First-principles data

| crystal | method | remark | result |
|---|---|---|---|
| Ge0.84375Si0.15625–Ge0.65625Si0.34375 heterointerface on Ge(001) | HSE06 + spin-orbit coupling | - | electron barrier from the first layer into the second -0.209 eV; hole barrier from the first layer into the second 0.103 eV; theoretical first layer's gap 0.844 eV; theoretical second layer's gap 0.737 eV |
| GaSb–Mg0.125Zn0.875Te heterointerface on InAs(110) | HSE06 + spin-orbit coupling | this method failed a lab check: barrier for electrons | electron barrier from the first layer into the second 0.538 eV |
| CdTe0.25S0.75–Ga0.3125In0.6875As heterointerface on InP(110) | HSE06 + spin-orbit coupling | this method failed a lab check: barrier for electrons | electron barrier from the first layer into the second -0.179 eV |
| GaSb0.75P0.25–Al0.5625In0.4375As heterointerface on InP(110) | HSE06 + spin-orbit coupling | - | electron barrier from the first layer into the second -0.216 eV; hole barrier from the first layer into the second 0.852 eV; theoretical first layer's gap 0.861 eV; theoretical second layer's gap 1.497 eV |
| MgTe0.375S0.625–MgTe0.0625Se0.9375 heterointerface on InP(001) | HSE06 + spin-orbit coupling | - | electron barrier from the first layer into the second -0.197 eV; hole barrier from the first layer into the second 0.649 eV; theoretical first layer's gap 2.732 eV; theoretical second layer's gap 3.183 eV |
| Si0.78125Ge0.1875Sn0.03125–Ge0.9375Si0.0625 heterointerface on Si(001) | HSE06 + spin-orbit coupling | - | electron barrier from the first layer into the second 0.308 eV; hole barrier from the first layer into the second -0.653 eV; theoretical first layer's gap 0.843 eV; theoretical second layer's gap 0.498 eV |
| AlAs–Al0.6875In0.3125As heterointerface on In0.4375Al0.5625P(001) | HSE06 + spin-orbit coupling | - | electron barrier from the first layer into the second 0.0947 eV; hole barrier from the first layer into the second -0.312 eV; theoretical first layer's gap 1.97 eV; theoretical second layer's gap 1.75 eV |
| Ga0.125In0.875As–Al0.25In0.75P heterointerface on In0.75Al0.25As(001) | HSE06 + spin-orbit coupling | - | electron barrier from the first layer into the second 0.781 eV; hole barrier from the first layer into the second 0.419 eV; theoretical first layer's gap 0.353 eV; theoretical second layer's gap 1.55 eV |
| Al0.875In0.125As–Al0.0625In0.9375As heterointerface on InP(001) | HSE06 + spin-orbit coupling | - | electron barrier from the first layer into the second -0.798 eV; hole barrier from the first layer into the second -0.416 eV; theoretical first layer's gap 1.679 eV; theoretical second layer's gap 0.465 eV |
| GaP–In0.0625Al0.625Ga0.3125P heterointerface on GaP(110) | HSE06 + spin-orbit coupling | - | electron barrier from the first layer into the second -0.410 eV; hole barrier from the first layer into the second 0.302 eV; theoretical first layer's gap 2.218 eV; theoretical second layer's gap 2.109 eV |
| Cd0.3125Zn0.6875S–GaP0.0625As0.9375 heterointerface on MgS(110) | HSE06 + spin-orbit coupling | this method failed a lab check: barrier for electrons | electron barrier from the first layer into the second 0.228 eV |
| Sn0.125Si0.875–Ge0.40625Si0.59375 heterointerface on Si(001) | HSE06 + spin-orbit coupling | - | electron barrier from the first layer into the second 0.171 eV; hole barrier from the first layer into the second 0.061 eV; theoretical first layer's gap 0.600 eV; theoretical second layer's gap 0.831 eV |
| ZnS0.0625Te0.9375/CdS0.375Se0.625 on ZnS0.0625Te0.9375(001) | HSE06 + spin-orbit coupling | - | electron barrier from the first layer into the second -1.273 eV; hole barrier from the first layer into the second 0.914 eV; theoretical first layer's gap 1.942 eV; theoretical second layer's gap 1.583 eV |
| BiInO3–SrHfO3 heterointerface on BiInO3(001) | a dielectric-dependent hybrid + spin-orbit coupling | this method failed a lab check: barrier for electrons | electron barrier from the first layer into the second 1.879 eV |
| Ba0.5Sr0.5Zr0.5Sn0.5O3–LaLuO3 heterointerface on Ba0.5Sr0.5Zr0.5Sn0.5O3(001) | a dielectric-dependent hybrid + spin-orbit coupling | this method failed a lab check: barrier for electrons | electron barrier from the first layer into the second 0.933 eV |
| Si–Ge0.15625Si0.84375 heterointerface on Si0.75Ge0.25(001) | HSE06 + spin-orbit coupling | - | electron barrier from the first layer into the second 0.127 eV; hole barrier from the first layer into the second -0.078 eV; theoretical first layer's gap 0.961 eV; theoretical second layer's gap 1.009 eV |
| AlSb0.0625As0.9375–ZnTe0.375S0.625 heterointerface on GaAs(110) | HSE06 + spin-orbit coupling | this method failed a lab check: barrier for electrons | electron barrier from the first layer into the second -0.078 eV |
| Al0.9375In0.0625N–Ga0.5625Al0.4375N heterointerface on AlN(0001) | HSE06 + spin-orbit coupling | - | electron barrier from the first layer into the second -0.425 eV; theoretical first layer's gap 4.974 eV; theoretical second layer's gap 4.265 eV |
| KTaO3–Ba0.5Sr0.5Zr0.5Sn0.5O3 heterointerface on PrScO3(001) | a dielectric-dependent hybrid + spin-orbit coupling | this method failed a lab check: barrier for electrons | electron barrier from the first layer into the second 2.587 eV |
| β-Al0.75In0.25GaO3/β-Al0.75Ga1.25O3 on β-Al0.75In0.25GaO3(010) | a dielectric-dependent hybrid + spin-orbit coupling | - | electron barrier from the first layer into the second 0.246 eV; theoretical first layer's gap 5.548 eV; theoretical second layer's gap 5.786 eV |
| Ga0.9375In0.0625As–AlAs heterointerface on Ga0.9375In0.0625As(001) | HSE06 + spin-orbit coupling | - | electron barrier from the first layer into the second 0.216 eV; hole barrier from the first layer into the second 0.588 eV; theoretical first layer's gap 1.169 eV; theoretical second layer's gap 1.973 eV |
| Ba0.5Ca0.5TiO3/CaHfO3 on SrTiO3(001) | a dielectric-dependent hybrid + spin-orbit coupling | this method failed a lab check: barrier for electrons | electron barrier from the first layer into the second 2.664 eV |
| Ga0.375Al0.625N–AlN heterointerface on GaN(0001) | HSE06 + spin-orbit coupling | - | electron barrier from the first layer into the second 0.618 eV; theoretical first layer's gap 4.31 eV; theoretical second layer's gap 5.08 eV |
| AlAs0.5Sb0.5/In0.5Al0.5As on InP(001) | HSE06 + spin-orbit coupling | - | electron barrier from the first layer into the second -0.400 eV; hole barrier from the first layer into the second 0.263 eV; theoretical first layer's gap 1.566 eV; theoretical second layer's gap 1.429 eV |